Calculated properties

Hf5W [Cmmm] by PET-MAD-S 1.6 (machine-learned potential) -> volume of the conventional unit cell (12 atoms) 253.4 Å³
AlSe2 [Pa-3] by r²SCAN+D3(BJ) -> volume of the conventional unit cell 235.0 Å³, number of atoms in the cell 12, volume per atom 19.58 Å³
ErS2 [P4/nmm] by DFT (r2SCAN) -> volume of the conventional unit cell 114.8 Å³, number of formula units Z 2
wurtzite ZnS [P63mc] by optB86b-vdW -> volume of the conventional unit cell 79.07 Å³, number of atoms in the cell 4
FeB-type YNi by hybrid DFT (HSE06) -> volume of the conventional unit cell (Z = 4) 159.5 Å³
AcPt2Si2 [I4/mmm] by DFT (r2SCAN) -> volume of the conventional unit cell (10 atoms) 196.1 Å³
KOs2O5(OH) [C2] by r²SCAN+rVV10 -> volume of the conventional unit cell (40 atoms) 531.6 Å³
AgGaTe2 [C2] by SevenNet-0 (machine-learned potential) -> volume of the conventional unit cell 254.4 Å³, number of atoms in the cell 8
ordered Sn0.25Si0.75 [P-4m2] by PET-OMat-S (machine-learned potential) -> volume of the conventional unit cell (4 atoms) 95.27 Å³, volume per atom 23.82 Å³
Zn2Ge2P2SbAs [P1] by DFT-PBEsol -> volume of the conventional unit cell (8 atoms) 177.7 Å³
Ir3Rh3Pt2Al8 [C2/m] by PET-MAD-S 1.6 (machine-learned potential) (remark: doubtful: it relaxed to a cell whose proportions differ from the given one's by over 8%) -> volume of the conventional unit cell (Z = 2) 437.0 Å³
Mg6Rh5Pt [Immm] by DFT (r2SCAN) -> volume of the conventional unit cell 355.7 Å³, number of formula units Z 2, volume per atom 14.82 Å³
Sn4GeSeTe4 [R3m] by DFT (r2SCAN) -> volume of the conventional unit cell (hexagonal axes) 929.9 Å³, number of atoms in the cell 30, volume per atom 31.00 Å³
HgMg5Se4Te2 [P3m1] by PET-OMat-S (machine-learned potential) -> volume of the conventional unit cell (12 atoms) 359.3 Å³, volume per atom 29.94 Å³
TaNbP2 [Imm2] by DFT (LDA) -> volume of the conventional unit cell 123.2 Å³, number of formula units Z 2
Ca3AsP2 [P-62m] by DFT (r2SCAN) -> volume of the conventional unit cell (Z = 2) 298.8 Å³
Rb5Fe2MnO6 [I-42d] by PBE+U -> volume of the conventional unit cell (Z = 4) 1177 Å³, volume per atom 21.01 Å³
TaAg [P4/nmm] by DFT-PBEsol -> volume of the conventional unit cell (4 atoms) 69.02 Å³
Y3PdZn3Ge2 [P-62m] by DFT-PBEsol -> volume of the conventional unit cell 170.7 Å³, number of atoms in the cell 9, volume per atom 18.96 Å³
Cs2Sr2BrCl5 [I4/mmm] by DFT-PBEsol -> volume of the conventional unit cell 726.6 Å³, number of formula units Z 2, volume per atom 36.33 Å³
TaMo [Imma] by DFT (r2SCAN) -> volume of the conventional unit cell 266.6 Å³, number of atoms in the cell 16, volume per atom 16.66 Å³
HfZrW2V4Ge4 [I4mm] by DFT (LDA) -> volume of the conventional unit cell 355.0 Å³, number of formula units Z 2
Pt5Ni7 [C2/m] by DFT (r2SCAN) -> volume of the conventional unit cell 307.8 Å³, number of atoms in the cell 24
Hf5Mn4Cu [P4/mmm] by DFT (r2SCAN) -> volume of the conventional unit cell 168.1 Å³, number of atoms in the cell 10, volume per atom 16.81 Å³